compound & space group & system & functional & remark & result \\
\hline
C6H8N2O2 & P21/c & at 8 GPa & r2SCAN+D3(BJ) & - & calculated direct gap Eg,dir 2.257 eV \\
AgCd₂InS₄ & Cm, No. 8 & evaluated at temperature T = 300 K & r2SCAN+rVV10 & - & frequency at 50% cumulative lattice thermal conductivity 45 cm-1; frequency at 90% cumulative lattice thermal conductivity 111 cm-1 \\
Ba2ZnBiAs & Cmc21 & - & r2SCAN+rVV10 & - & Bi 6p electron count per atom (filled states) 4.8; Bi 6p-band center vs. EF (occupied states) -1.64 eV; As 4s electron count per atom (filled states) 1.8; As 4s-band center vs. EF (occupied states) -10.32 eV; As 4p electron count per atom (filled states) 4.8; As 4p-band center vs. EF (occupied states) -2.12 eV \\
YScOSe₂ & P4/nmm, No. 129 & evaluated at temperature T = 600 K & r2SCAN meta-GGA & - & median vg of heat-carrying phonons along the κ_max direction 2.2 km s⁻¹; median τph (heat carriers, highest-κ direction) 2.0 ps \\
LiCl2 & P-1 & (100) surface, 7.0 Å film & HSE06 hybrid DFT & - & calculated Eg 4.46 eV \\
marcasite-type ruthenium dinitride & - & - & r2SCAN meta-GGA & - & maximum phonon energy 130 meV \\
Fe₄NiPt & Pmmm, No. 47 & - & r2SCAN+SOC & - & μ_orb of Ni (spins ∥ a) 0.043 μ_B; μ_orb of Pt (spins ∥ a) 0.098 μ_B; nickel orbital moment m_orb for S ∥ c 0.048 μ_B \\
PZT 20/80 (Pb₅ZrTi₄O₁₅) & Cmm2, No. 35 & - & r2SCAN meta-GGA & - & E(VB) − E(VB−1) 0.02 eV \\
zinc diazide (Zn(N₃)₂) & C2, No. 5 & - & Meep, on r2SCAN with the gap of HSE06 & - & flat-lens zone efficiency at λ = 365 nm 49.4 % \\
InTiSbO6 & P-31c & - & r2SCAN meta-GGA & - & E_form -2.21 eV per atom \\
amorphous Si2N2O & - & Ti on Si's site & HSE06 hybrid DFT & this method failed its lab check in oxides; a learned potential made the glass & SD of the (0/-1) level above EV over sites 0.52 eV; SD of the (-1/-2) level above EV over sites 0.82 eV \\
Sc₂Rh₃Pd₃ & Pmmm, No. 47 & - & r2SCAN meta-GGA & - & nearest-neighbour Sc–Rh distance 2.75 angstrom; nearest-neighbour Rh–Pd distance 2.76 angstrom; first-neighbor distance r(Pd–Pd) 2.78 angstrom \\